Computed values

crystal  space group  case  functional  remark  result
tetragonal Ni4 P2 Sr1  P42/mnm  (001)-oriented surface, 3.5 Å film  PBEsol+DMFT  -  electronic specific heat coefficient Cel/T 24.780 mJ/(mol K²)
monoclinic Ga1 Ti4 Zn5  C2/m  -  r2SCAN  -  ΔE_hull 74 meV per atom; crystal binding energy relative to isolated atoms 3.17 eV atom⁻¹; electronic DOS g(EF) 0.41 per eV per atom; unrenormalised electronic heat capacity coefficient 9.8 mJ/(mol K²); ρ_calc 6.43 g cm⁻³
hexagonal C3 Ga1 Zr4  P63/mmc  -  r2SCAN  -  ΔE_hull 0.0 meV per atom; crystal binding energy relative to isolated atoms 7.00 eV atom⁻¹; electronic DOS g(EF) 0.18 per eV per atom; unrenormalised electronic heat capacity coefficient 3.36 mJ/(mol K²); ρ_calc 6.48 g cm⁻³
tetragonal Ag3 Cs4 F10  I4/mmm  -  r2SCAN  -  ΔE_hull 12 meV per atom; crystal binding energy relative to isolated atoms 3.36 eV atom⁻¹; electronic DOS g(EF) 0.23 per eV per atom; unrenormalised electronic heat capacity coefficient 9.2 mJ/(mol K²); ρ_calc 5.46 g cm⁻³
orthorhombic Nb1 W1  Cmme  -  PBEsol+DMFT  -  electronic specific heat coefficient Cel/T 3.060 mJ/(mol K²)
tetragonal Be6 O8 Si1  P-42m  -  r²SCAN, quasi-harmonic to first order, at constant pressure, with the electrons' part, if any  -  r2SCAN isobaric heat capacity at room temperature 200 J/(mol K)
Fe1 Mn5  -  thin (010)-oriented layer, about 11 Å thick, with Cr for the outermost Mn  PBEsol+DMFT  -  electronic specific heat coefficient Cel/T 33.276 mJ/(mol K²)
monoclinic O4 Ti1 V1  Cm  -  r²SCAN+U  -  constant-volume heat capacity (Cv, 50 K) 9.0 J/(mol K); constant-volume heat capacity (Cv, 100 K) 36.0 J/(mol K); constant-volume heat capacity (Cv, 200 K) 82.8 J/(mol K); constant-volume heat capacity (Cv, 298 K) 109.2 J/(mol K); constant-volume heat capacity (Cv, 600 K) 136.8 J/(mol K); constant-volume heat capacity (Cv, 1000 K) 144.6 J/(mol K)
orthorhombic Al1 Pd2 Sr2  Fdd2  -  r2SCAN  -  vibrational entropy at 50 K 32.0 J/(mol K); vibrational entropy at 100 K 86.0 J/(mol K); vibrational entropy at 200 K 160.0 J/(mol K); vibrational entropy at 298 K 207.5 J/(mol K); vibrational entropy at 600 K 293.0 J/(mol K); vibrational entropy at 1000 K 356.0 J/(mol K)
tetragonal B2 Ga1 Nb2 Ru5  P4/mbm  -  r2SCAN  -  ΔE_hull 0.0 meV per atom; crystal binding energy relative to isolated atoms 6.51 eV atom⁻¹; electronic DOS g(EF) 0.43 per eV per atom; unrenormalised electronic heat capacity coefficient 10.1 mJ/(mol K²); ρ_calc 10.18 g cm⁻³
tetragonal Ba4 Mg1 Zn3  P4/mmm  -  r2SCAN  -  ΔE_hull 52 meV per atom; crystal binding energy relative to isolated atoms 1.90 eV atom⁻¹; electronic DOS g(EF) 0.71 per eV per atom; unrenormalised electronic heat capacity coefficient 13.44 mJ/(mol K²); ρ_calc 4.46 g cm⁻³
MoSi2-type FeAl2  -  -  r²SCAN, harmonic  -  r2SCAN ratio of the top to the bottom of the first phonon gap (1 if gapless) 1; zero-point energy (r2SCAN) 54.2 meV per atom; vibrational entropy S_vib at 298 K (r2SCAN) 60.0 J/(mol K)
monoclinic Ag2 Ca2 Ga3  C2/m  -  r2SCAN  -  ΔE_hull 92 meV per atom; crystal binding energy relative to isolated atoms 3.00 eV atom⁻¹; electronic DOS g(EF) 0.40 per eV per atom; unrenormalised electronic heat capacity coefficient 6.65 mJ/(mol K²); ρ_calc 5.71 g cm⁻³
melt-quenched amorphous Zr0.67Ti0.21Hf0.12O2  -  -  r²SCAN+rVV10  a learned potential made the glass  phonon entropy at room temperature 2.23 k_B per atom; phonon zero-point energy 69.7 meV per atom
tetragonal Fe1 Mn1 Si2 Zr1  I-4m2  -  r2SCAN  -  ΔE_hull 0.0 meV per atom; crystal binding energy relative to isolated atoms 5.19 eV atom⁻¹; electronic DOS g(EF) 0.45 per eV per atom; unrenormalised electronic heat capacity coefficient 5.25 mJ/(mol K²); ρ_calc 5.96 g cm⁻³
cubic Hf1 O8 Sr6  Fm-3m  -  r2SCAN  -  vibrational entropy at 50 K 28 J/(mol K); vibrational entropy at 100 K 104 J/(mol K); vibrational entropy at 200 K 258 J/(mol K); vibrational entropy at 298 K 380 J/(mol K); vibrational entropy at 600 K 620 J/(mol K); vibrational entropy at 1000 K 807 J/(mol K)
orthorhombic In4 Mn1 Sr1  Cmcm  -  r2SCAN  -  ΔE_hull 46 meV per atom; crystal binding energy relative to isolated atoms 2.73 eV atom⁻¹; electronic DOS g(EF) 0.40 per eV per atom; unrenormalised electronic heat capacity coefficient 5.70 mJ/(mol K²); ρ_calc 6.50 g cm⁻³
trigonal Ba3 La1 Nb2 O9  P-3m1  -  r2SCAN  -  ΔE_hull 34 meV per atom; crystal binding energy relative to isolated atoms 6.43 eV atom⁻¹; electronic DOS g(EF) 0.28 per eV per atom; unrenormalised electronic heat capacity coefficient 9.8 mJ/(mol K²); ρ_calc 6.25 g cm⁻³
orthorhombic C1 Si1 Ta3  Pnma  double counting: fixed, bands: r2scan, kelvin: 600  r²SCAN+DMFT at 600 K with a fixed double counting  -  share of the density of states projected onto magnetic ions at the poorer gap edge in dynamical mean-field theory (0 if there is no gap or a wide band sets it) 0.00 %; electronic heat capacity coefficient by DMFT 3.70 mJ/(mol K²)
orthorhombic Er2 O4 S1 Si1  Cmce  -  r2SCAN  -  constant-volume heat capacity (Cv, 50 K) 27.2 J/(mol K); constant-volume heat capacity (Cv, 100 K) 70.4 J/(mol K); constant-volume heat capacity (Cv, 200 K) 122.4 J/(mol K); constant-volume heat capacity (Cv, 298 K) 148.8 J/(mol K); constant-volume heat capacity (Cv, 600 K) 181.6 J/(mol K); constant-volume heat capacity (Cv, 1000 K) 192.0 J/(mol K)
cubic Ag6 Mn1 Se8 Ta1  F-43m  -  r²SCAN, harmonic  -  r2SCAN ratio of the top to the bottom of the first phonon gap (1 if gapless) 1.24; zero-point energy (r2SCAN) 23.6 meV per atom; vibrational entropy S_vib at 298 K (r2SCAN) 696 J/(mol K)
orthorhombic As1 Nb1 Sb2 Ta2  Amm2  -  PBEsol+DMFT  -  electronic specific heat coefficient Cel/T 2.916 mJ/(mol K²)
orthorhombic Nb1 P1 Ti1  Pnma  -  r2SCAN  -  ΔE_hull 40 meV per atom; crystal binding energy relative to isolated atoms 5.89 eV atom⁻¹; electronic DOS g(EF) 0.46 per eV per atom; unrenormalised electronic heat capacity coefficient 3.27 mJ/(mol K²); ρ_calc 6.14 g cm⁻³
trigonal Ge1 In1 O3  P-31m  -  a learned potential, harmonic, at constant volume, without any electrons' part, on a structure that the potential relaxed and DFT didn't  -  MLIP harmonic CV(298 K) 90.0 J/(mol K)
monoclinic Cu1 Mg1 O8 S2  P21/c  -  r2SCAN  -  vibrational entropy at 50 K 12 J/(mol K); vibrational entropy at 100 K 48 J/(mol K); vibrational entropy at 200 K 126 J/(mol K); vibrational entropy at 298 K 193 J/(mol K); vibrational entropy at 600 K 352 J/(mol K); vibrational entropy at 1000 K 490 J/(mol K)
orthorhombic Ni2 Pd2 Pt4 Zn1  Imm2  on the lattice of MgPt4Ni2Pd2  PBEsol+DMFT  -  electronic specific heat coefficient Cel/T 43.812 mJ/(mol K²)
VPd  P4/mmm  -  PET-OMAD-S (machine-learned potential)  -  min. optical phonon freq. at Γ (imag. as negative) 176.9 cm^-1; direction-averaged CLTE at room temperature 9.438 10⁻⁶/K; mode-averaged Grüneisen parameter at room temperature 2.074; heat capacity Cp at room temperature 47.32 J/(mol K); entropy at 298.15 K 59.70 J/(mol K)
monoclinic Ag2 Pd6 Pt1  C2/m  -  PBEsol+DMFT  -  electronic specific heat coefficient Cel/T 24.651 mJ/(mol K²)
tetragonal Pd1 Pt6 Sc1  P4/mmm  -  r2SCAN  -  ΔE_hull 5 meV per atom; crystal binding energy relative to isolated atoms 5.85 eV atom⁻¹; electronic DOS g(EF) 1.03 per eV per atom; unrenormalised electronic heat capacity coefficient 19.36 mJ/(mol K²); ρ_calc 17.73 g cm⁻³; ΔHf (incl. SOC) -0.553 eV atom⁻¹
orthorhombic As2 Au1 Sm1  Pnma  -  r2SCAN  4f levels left out  ΔE_hull 56 meV per atom; electronic DOS g(EF) 0.11 per eV per atom; unrenormalised electronic heat capacity coefficient 1.04 mJ/(mol K²); ρ_calc 9.66 g cm⁻³; ΔHf (incl. SOC) -0.864 eV atom⁻¹
monoclinic Ni2 Sb1 Sn2  P21/m  -  r2SCAN  -  ΔE_hull 145 meV per atom; crystal binding energy relative to isolated atoms 3.73 eV atom⁻¹; electronic DOS g(EF) 0.40 per eV per atom; unrenormalised electronic heat capacity coefficient 4.70 mJ/(mol K²); ρ_calc 8.41 g cm⁻³; ΔHf (incl. SOC) -0.053 eV atom⁻¹
TiPtAu  P4/nmm  -  PBEsol+DMFT  -  electronic specific heat coefficient Cel/T 3.450 mJ/(mol K²)